{"formula": "trigonal V6C5", "case": "dilute-limit S incorporation", "xc": "DFT (r2SCAN)", "enthalpy of solution of S substituting for C [eV]": 0.46, "E_sol(S_C) at the solubility limit [eV]": 2.81, "S_C defect relaxation volume ΔV_rel [Å^3]": 9.4}